We ran r²SCAN-L on SrLiSi (space group P63/mmc) and found that its volume of the unit cell is 148.2 Å³ and its number of formula units Z is 2.
When 1T-hafnium disulfide is calculated with PET-OMAD-S+D3(BJ) (machine-learned potential), the volume of the unit cell (3 atoms) is 60.76 Å³.
When Ba2AuN (space group R3m) is calculated with LDA, the volume of the unit cell (hexagonal axes, 12 atoms) is 310.5 Å³.
When Tl3GaF6 (space group R-3) is calculated with r²SCAN+rVV10, the volume of the unit cell (hexagonal axes, Z = 3) is 519.6 Å³.
We ran PBE on low-temperature orthorhombic sodium cyanide (space group Pmmn) and found that its volume of the unit cell is 99.60 Å³ and its number of atoms in the cell is 6.
When Y2Co2Si2C (space group C2/m) is calculated with r2SCAN, the volume of the unit cell (Z = 2) is 213.9 Å³.
We ran r²SCAN+D3(BJ) on KGaAsH (space group P3m1) and found that its volume of the unit cell (Z = 1) is 82.73 Å³ and its volume per atom is 20.68 Å³.
When Li8Mn8Ga9SbTe24 (space group I-4m2) is calculated with HSE06, the volume of the unit cell (Z = 2) is 3060 Å³ and the volume per atom is 30.60 Å³.
When BaNbP2O8 (space group C2/m) is calculated with r²SCAN+rVV10, the volume of the unit cell (24 atoms) is 342.4 Å³.
When InAl2As2P (space group P3m1) is calculated with r²SCAN+SOC, the volume of the unit cell (6 atoms) is 142.8 Å³.
When MgCdSi (space group I-4m2) is calculated with PBEsol, the volume of the unit cell (6 atoms) is 129.3 Å³.
When PbO-type iron(II) telluride is calculated with rev-vdW-DF2, the volume of the unit cell (Z = 2) is 84.62 Å³.